DFT results

DFT (PBE) run on palladium iron nickel oxide Pd₂FeNiO₄ (C2/m) (remark: another spin order may be lower) finished: total spin moment = 1.82 μB per formula unit
r2SCAN+rVV10 run on cesium cadmium telluride Cs₂Cd₃Te₄ (Ibam) finished: total spin moment = 0.00 μB per formula unit
HSE06 hybrid DFT run on Al₂SeS (R3m) finished: total spin moment = 0.00 μB per formula unit
HSE06 hybrid DFT run on AlBa₃SbO₇ (I4mm) finished: total spin moment = 0.00 μB per formula unit
DFT (PBEsol) run on Zr2N (I41/amd) finished: total spin moment = 0.00 μB per formula unit
DFT (PBEsol) run on intermetallic Zr₂Zn (I4/mmm) finished: total spin moment = 0.00 μB per formula unit
r2SCAN meta-GGA run on B2 YIn (Pm-3m) finished: total spin moment = 0.00 μB per formula unit
r2SCAN meta-GGA run on molybdenum aluminum boride Mo₂AlB₂ (P4/mbm) finished: total spin moment = 0.00 μB per formula unit
r2SCAN+rVV10 run on CsAgThS3 (Cmcm) finished: total spin moment = 0.00 μB per formula unit
r2SCAN meta-GGA run on lanthanum niobium nitride LaNbN₂ (P4/nmm) finished: total spin moment = 0.00 μB per formula unit
r2SCAN meta-GGA run on Sc12ReCo2Si2Sb (Immm) (remark: the magnetic order is undecided) finished: total spin moment = 0.00 μB per formula unit
PBE+U run on gadolinium platinum aluminum germanide Gd₃Pt₄Al₂Ge₂ (Cmcm) (remark: another spin order may be lower) finished: total spin moment = 21.70 μB per formula unit
r2SCAN meta-GGA run on yttrium copper germanide Y₂CuGe₄ (Amm2) finished: total spin moment = 0.00 μB per formula unit
r2SCAN meta-GGA run on manganese tin antimonide MnSnSb (Fddd) finished: total spin moment = 3.2 μB per formula unit
r2SCAN meta-GGA run on Co₃SeS₅ (Pmn2₁) finished: total spin moment = 3.00 μB per formula unit
r2SCAN meta-GGA run on Cd₃GeTe₄ (P-43m) finished: total spin moment = 0.00 μB per formula unit